Computed values

| Formula | Symmetry | Functional | Remark | Result |
|---|---|---|---|---|
| YNbGe | P4/nmm | PET-MAD-S 1.6 (machine-learned potential) | - | cell volume V (6 atoms) 128.4 Å³ |
| YPd2Sb | Fm-3m | r2SCAN meta-GGA | - | cell volume V 310.7 Å³; number of formula units Z 4; volume per atom 19.42 Å³ |
| iron ditelluride | P-3m1 | rev-vdW-DF2 | not the ground state | cell volume V 68.46 Å³; number of atoms in the cell 3; volume per atom 22.82 Å³ |
| Ti2TaNbC4 | P4/mmm | r2SCAN meta-GGA | - | cell volume V 85.57 Å³; number of formula units Z 1; volume per atom 10.70 Å³ |
| ScInAl4N6 | Cm | PET-OMat-S (machine-learned potential) | - | cell volume V (Z = 2) 287.0 Å³ |
| GaLu3O6 | R3 | DFT-LDA | - | cell volume V (hexagonal axes) 360.1 Å³; number of formula units Z 3 |
| BeCd2HgTe4 | I-42m | r2SCAN meta-GGA | - | cell volume V (16 atoms) 506.0 Å³; volume per atom 31.62 Å³ |
| hexagonal tantalum diboride | - | AM05 | - | cell volume V (3 atoms) 26.97 Å³; volume per atom 8.990 Å³ |